{"formula": "rhombohedral WIrO₆", "sg": "#148", "xc": "r2SCAN+U", "cell volume V (hexagonal axes) [Å³]": 310.8, "number of formula units Z": 3, "volume per atom [Å³]": 12.95}
{"formula": "cubic Mo", "sg": "#225", "xc": "PBEsol", "cell volume V (4 atoms) [Å³]": 62.08}
{"formula": "trigonal PtHf₄Se₆Te₄", "sg": "#156", "xc": "rev-vdW-DF2", "cell volume V [Å³]": 394.4, "number of formula units Z": 1}
{"formula": "trigonal Pd₃MoSi₅", "sg": "#156", "xc": "mBEEF", "cell volume V [Å³]": 142.3, "number of formula units Z": 1}
{"formula": "orthorhombic Ti₂MoHf₂N₅", "sg": "#44", "xc": "PBE", "cell volume V [Å³]": 212.8, "number of formula units Z": 2}
{"formula": "orthorhombic Sn₃Si₂C₃", "sg": "#42", "xc": "HISS", "cell volume V [Å³]": 551.5, "number of formula units Z": 4, "volume per atom [Å³]": 17.24}
{"formula": "tetragonal Ni₂ZrP₂", "sg": "#139", "xc": "WC", "cell volume V (Z = 2) [Å³]": 128.7}
{"formula": "hexagonal NiLa₂Ba₂As₄", "sg": "#194", "xc": "r2SCAN", "cell volume V (18 atoms) [Å³]": 528.8}